Simulation summary

Crystal & Symmetry & System & Theory & Remark & Result & lab value \\
\hline
GeIrPr & Pnma, no. 62 & - & DFT (PBE) & - & density 10.93 g/cm³; energy above competing phases -2 meV/atom; states at Fermi level 0.53 per eV per atom & - \\
Na2HgSnS4 & Pc & - & a learned potential, harmonic, on a structure that the potential relaxed and DFT didn't & - & lowest optical phonon at Γ (negative if imaginary) by a learned potential 32 cm⁻¹; highest phonon at Γ without the LO shift by a learned potential 378 cm⁻¹; lowest phonon among the waves that double the cell (negative if imaginary) by a learned potential -6 cm⁻¹; top of the phonon spectrum by a learned potential 390 cm⁻¹ & - \\
CsMnSe$_3$Ti & Cmcm, no. 63 & - & r2SCAN+rVV10 & - & volume 26.4 Å³/atom & - \\
Cs4MgI3Br3 & R3c & - & r2SCAN meta-GGA & - & computed band gap 4.18 eV & - \\
AlInO$_4$Zn & R3m, no. 160 & - & RPBE & - & energy of formation -1.87 eV/atom & - \\
SrZn & Pnma, no. 62 & - & r2SCAN+rVV10 & - & computed band gap 0.00 eV & - \\
LiNiH3 & Pm-3m & - & DFT (PBEsol) & - & ratio of the highest to the lowest resistivity by direction 1.00; phonon-limited resistivity at 300 K along the best direction 4.71 μΩ cm; resistivity at 300 K of a square wire 8 nm wide 9.6 μΩ cm; Drude lifetime of the electrons at 300 K 26.5 fs; plasma energy in PBEsol 6.27 eV; phonon-limited resistivity at 77 K by Ziman's formula 0.12 μΩ cm & - \\
K$_2$P$_6$Sr & P6/mmm, no. 191 & - & LAK & - & computed band gap 1.14 eV & - \\
ZnSnS2 & Pnma & - & r2SCAN meta-GGA & - & energy of formation -0.69 eV/atom & - \\
NaNbO3 & R3c & - & DFT (PBE) & doubtful & mean electron mass 1.03 m_e & - \\
LaO$_3$Sc & P$\bar{6}$m2, no. 187 & - & DFT (PBE) & - & lowest optical phonon at the zone centre (negative if imaginary) 85.10 cm⁻¹ & - \\
RuTi & Pm$\bar{3}$m, no. 221 & on the lattice of ZrRu & PBE+SOC & - & density of states within about 0.2 eV of the Fermi level 0.297 states/eV per atom & - \\
NO$_2$Tl & P3$_1$21, no. 152 & - & r2SCAN+rVV10 & - & density 6.60 g/cm³; energy above competing phases 151 meV/atom; cohesive energy 3.69 eV/atom & NO2Tl (Pm-3m): density = 5.7 g/cm³ (298 K) \\
Co$_3$MnNiSc & R3m, no. 160 & - & r2SCAN meta-GGA & - & density 7.20 g/cm³; energy above competing phases 3 meV/atom; cohesive energy 4.62 eV/atom; states at Fermi level 0.74 per eV per atom & - \\
CoPSc & Pnma, no. 62 & no spin & r2SCAN meta-GGA & - & density 5.53 g/cm³; cohesive energy 5.17 eV/atom; states at Fermi level 0.747 per eV per atom & - \\
Bi$_2$CoCrO$_6$ & R3, no. 146 & - & r2SCAN meta-GGA & - & volume 11.5 Å³/atom & - \\
KAgSe & P63/mmc & - & HSE06 hybrid DFT & - & computed band gap 1.13 eV & - \\
AlBP$_2$ & P$\bar{4}$m2, no. 115 & - & DFT (PBEsol) & - & shear modulus (Hill average) 74.86 GPa; Young's modulus (Hill average) 184.8 GPa; elastic constant C11 224.4 GPa; elastic constant C12 32.67 GPa; elastic constant C13 74.23 GPa & - \\
Na$_5$Te$_3$ & Fmmm, no. 69 & - & r2SCAN+rVV10 & - & density 3.14 g/cm³; energy above competing phases 83 meV/atom; cohesive energy 2.60 eV/atom & - \\
CdHfO3 & R3c & - & HSE06 hybrid DFT & - & volume 12.8 Å³/atom & - \\
B$_2$Co$_2$Th & I4/mmm, no. 139 & wavelength: 633, thickness: 10 & r2SCAN meta-GGA & - & least plasma energy over polarisations 3.32 eV; ratio of the second-greatest to the greatest of the three principal plasma energies 0.57; reflectance at 633 nm 53 %; plasmonic quality −ε1/ε2 at 633 nm 0.00; lightness L* 76; redness a* 1 & - \\
GdOs$_4$Sb$_{12}$ & Im$\bar{3}$, no. 204 & - & r2SCAN meta-GGA & - & density 9.65 g/cm³; energy above competing phases 16 meV/atom; cohesive energy 4.13 eV/atom; states at Fermi level 0.57 per eV per atom & - \\
RbLiCu2I4 & I222 & - & r2SCAN+rVV10 & - & computed band gap 2.66 eV & - \\
rutile F$_2$Zn & - & - & GW (G0W0@PBE) & - & computed smallest direct gap 6.976 eV & band gap = 7.0 eV \\